Simulation summary

[DFT-r2SCAN] HgPdPt2S4 [P42/mmc]: net moment = 0.00 μB/formula unit
[DFT-r2SCAN] Nb2BeN [Cmcm]: magnetic moment = 0.00 μB per formula unit
[DFT-HSE06] CdZn3O4 [P-43m]: total magnetic moment per formula unit = 0.00 μB
[DFT-r2SCAN] AcTaO4 [P2_1/c]: total magnetic moment = 0.00 μB per formula unit
[DFT-r2SCAN] Na2S [I4_1/acd]: net magnetic moment = 0.00 μB per formula unit
[vdW-DF-cx] InGeTe [R-3m]: magnetic moment = 0.00 μB per formula unit
[DFT-PBEsol] NiCo6Al [P4/mmm] (remark: another spin order may be lower): total magnetic moment = 9.00 μB per formula unit
[r2SCAN+rVV10] Bi3O2SCl3 [P4mm]: net magnetic moment = 0.00 μB/formula unit
[HSE06+D3(BJ)] TaTiVWS8 [P2/m] (remark: another spin order may be lower): total magnetic moment = 1.46 μB per formula unit
[DFT-r2SCAN] Nb6MoC6 [R-3]: total spin moment = 0.00 μB/formula unit
[r2SCAN+U] cubic PbVO3 [Pm-3m]: net moment per formula unit = 1.0 μB
[DFT-r2SCAN] SmRhIn [P-62m] (remark: 4f moments left out): net moment = 0.00 μB/formula unit
[HSEsol] BaAl4Se7 [Pc]: net moment per formula unit = 0.00 μB
[DFT-PBE] La2MnHfO6 [P4/mmm] (remark: another spin order may be lower): magnetic moment = 2.85 μB per formula unit
[DFT-r2SCAN] ScAlSe3 [C2/m]: total spin moment = 0.00 μB/formula unit
[rVV10] MnSn2 [I4/mcm] (remark: in its own antiferromagnetic order): total magnetic moment per formula unit = 0.00 μB